First-principles data

ZnAuZr [P-62m, No. 189] by r2SCAN meta-GGA => magnitude of C_Q(Zn) 6.27 MHz, highest Zn NQR frequency 1.72 MHz
Pt3Fr2O8 [C2/m, No. 12] by r2SCAN meta-GGA => largest sphere-integrated spin magnetic moment 0.22 Bohr magnetons
GaCuPd [P3m1, No. 156] by r2SCAN meta-GGA => modulus of elasticity in shear 48.2 GPa, modulus of elasticity 131 GPa, Poisson ratio (ν) 0.36, mass per unit volume 9.73 g/cm^3, bulk modulus −V(∂P/∂V) 151 GPa, universal elastic anisotropy index 2.0
GdScO3 [P63/mmc], (10-10) surface, ending in ScO2 over Gd2O2 by r2SCAN meta-GGA => E_surf 1.1 J/m^2
ReTe2 [P-1, No. 2] by r²SCAN+rVV10 => electron effective mass along an axis tilted 10 degrees from [1−10] 0.71 mₑ, electron effective mass along an axis tilted 11 degrees from [110] 1.1 mₑ, effective electron mass at 5° to the ab-plane normal 1.9 mₑ
CdK4P2 [R-3m, No. 166] by r²SCAN+rVV10 => average K Bader charge 0.75 e, average Cd Bader charge 0.00 e, average P Bader charge -1.50 e
Cd2Au4Sr [I4/mmm, No. 139] by r2SCAN meta-GGA => temperature coefficient of resistance (TCR) at 300 K 0.34 % per K, 77 K resistivity 3.1 μΩ cm, lowest 8 nm nanowire resistivity among the three axes at 300 K 31 μΩ cm, electronic mean free path λ at T = 300 K weighted by contribution to the current 13 nm, τ_Drude (300 K) 12 fs, electronic part of the thermal conductivity at 300 K derived from the electrical resistivity via the W–F law 53 W m⁻¹ K⁻¹
SnInAu2ScTh [I-4, No. 82] by r2SCAN meta-GGA => mass per unit volume 9.96 g/cm^3, signed distance to the hull of all other phases (positive above) 44 meV/atom, E_coh per atom 4.49 eV per atom
KScO2 [R-3m], interstitial O, in the growth that favours it most by r²SCAN with HSE06 band edges (remark: further charges may be stable) => charge-state +2 formation energy (E_F at the VB maximum) 2.15 eV, charge-state +1 formation energy (E_F at the VB maximum) 1.78 eV, charge-state 0 formation energy (E_F at the VB maximum) 2.84 eV, charge-state -1 formation energy (E_F at the VB maximum) 6.20 eV, charge-state -2 formation energy (E_F at the VB maximum) 9.46 eV
Rh2SrF11(101) surface [I4/mcm, No. 140], outermost layer F, subsurface F by r2SCAN meta-GGA => E_vac − E_F 7.9 eV
GaCu14Co [Amm2, No. 38] by r2SCAN meta-GGA => Co 3d PDOS at E_F (states/eV/Co atom) 0.91, Cu 3d PDOS at E_F (states/eV/Cu atom) 0.10, Ga 4s PDOS at E_F (states/eV/Ga atom) 0.077, Ga 4p PDOS at E_F (states/eV/Ga atom) 0.35
SnCu2Y2 [Immm, No. 71] by r2SCAN meta-GGA => interband contribution to ε_2 at 3 eV 8.6, interband contribution to ε_2 at 5 eV 7.2
Ni2RhZnC [P4/mmm] by r2SCAN meta-GGA => color coordinate L* 75, CIELAB red-green coordinate a* 1, yellowness (b*) -1, C* value in CIELAB color space 2
NiPt2Hf3Si3 [P3m1, No. 156] by DFT (PBEsol) (remark: without LO-TO splitting) => top zone-centre optical mode 314 cm⁻¹
PtPmRa2O6 [Fm-3m, No. 225] by HSE06 hybrid DFT (remark: 4f levels left out) => calculated energy gap for one spin direction 4.16 eV
majindeite (Mo3Mg2O8), bismuth dopant on a molybdenum site, 1 out of 6 by DFT (PBEsol) (remark: doubtful: the reference from which the result counts may be unsound) => substitution energy 5.0 eV
Au4Mo [C2/m, No. 12] by DFT (PBEsol) => mean atomic volume 17 A^3/atom
CdAu2Li4Ge [P-4m2, No. 115] by r2SCAN meta-GGA => ΔH_f -0.5 eV per atom
Ni6Pd2Fe(100) surface [C2/m, No. 12], 10.2 Å slab by MS-PBEl => magnetic moment per atom 0.9 Bohr magnetons per atom
AlTa4GeC2(10-11) surface [P-6m2, No. 187], outermost layer a half layer of C, subsurface Al by r2SCAN meta-GGA => E_vac − E_F 4.2 eV
Ti6ZrHf2CN2 [Cm, No. 8] by DFT (PBEsol) => mean atomic volume 15 A^3/atom
HfSc2SrO6 [P-3m1, No. 164] by DFT (PBEsol) => electron effective mass m* 1.06 mₑ
AlPt2TiSr [I-4m2, No. 119] by r2SCAN meta-GGA => reflectivity at 450 nm 52 %, reflectivity at 550 nm 51 %, reflectivity at 633 nm 48 %, reflectivity at 650 nm 49 %
Al5Ru4Co [P4/mmm, No. 123] by r2SCAN meta-GGA => magnetic moment per atom 0.0 Bohr magnetons per atom
Ba3Bi2P4O16 [C2/c, No. 15] by r2SCAN meta-GGA => average phonon frequency of the Ba atoms 98 cm⁻¹, average phonon frequency of the Bi atoms 100 cm⁻¹, average phonon frequency of the P atoms 627 cm⁻¹, average phonon frequency of the O atoms 476 cm⁻¹
Rh8Ru [I4/mmm, No. 139] by r2SCAN meta-GGA => ρλ product along the least favorable axis 6.19 ×10⁻¹⁶ Ω m²
L12 SnNi3 [Pm-3m, No. 221], +0.5% equibiaxial strain in (001) by r2SCAN meta-GGA => mass per unit volume 9.687 g/cm^3, average nearest-neighbour interatomic distance 2.610 Å, min. Ni–1NN distance 2.610 Å, first-shell Ni bond distance (max.) 2.623 Å, ε_zz (z normal to the (001) plane) -0.542 %
ZnCd3Te4 [P-43m, No. 215], vacancy on the tellurium sublattice, in the growth environment that most promotes this defect by r²SCAN+rVV10 with HSE06 band edges => charge-state +2 formation energy (E_F at the VB maximum) 0.33 eV, charge-state 0 formation energy (E_F at the VB maximum) 1.56 eV, charge-state -1 formation energy (E_F at the VB maximum) 3.42 eV, charge-state -2 formation energy (E_F at the VB maximum) 4.72 eV, charge-state -3 formation energy (E_F at the VB maximum) 7.42 eV
Nb15Ba2O32 [R-3, No. 148] by r2SCAN meta-GGA => Ba c-axis RMS displacement at 298 K 0.098 Å, √⟨u_⊥c²⟩ of Ba at 298 K 0.135 Å, Nb c-axis RMS displacement at 298 K 0.075 Å, √⟨u_⊥c²⟩ of Nb at 298 K 0.071 Å, O c-axis RMS displacement at 298 K 0.082 Å, √⟨u_⊥c²⟩ of O at 298 K 0.082 Å
Al3Ru7 [C2/m, No. 12] by HSE06 hybrid DFT => calculated E_g 0.0 eV
C15H8N2OS [P2_1, No. 4] by r²SCAN+rVV10 => 2p orbital population per C atom (occupied states) 2.7, VBM-referenced center of mass of the occupied C 2p partial DOS -4.89 eV, 1s orbital population per H atom (occupied states) 0.7, VBM-referenced center of mass of the occupied H 1s partial DOS -5.81 eV, 2p orbital population per O atom (occupied states) 4.5, VBM-referenced center of mass of the occupied O 2p partial DOS -3.66 eV
MoNb3CN2 [Imm2, No. 44] by r²SCAN+SOC => electronic density of states near the Fermi level (within about 0.2 eV) 0.362 states/eV per atom